formula  symmetry  functional  result
SbF5  I4/m  HSE06+D3  unit cell volume (Z = 2) 177.3 Å³
AcRuGa<sub>2</sub>  Cmcm  r²SCAN  unit cell volume (16 atoms) 343.2 Å³
ordered Mo<sub>0.75</sub>W<sub>0.25</sub>Te<sub>2</sub>  Pm  rVV10  unit cell volume (12 atoms) 322.0 Å³; volume per atom 26.83 Å³
alpha-lead(II) fluoride  -  PET-MAD-S 1.6 (machine-learned potential)  unit cell volume (12 atoms) 193.0 Å³; volume per atom 16.08 Å³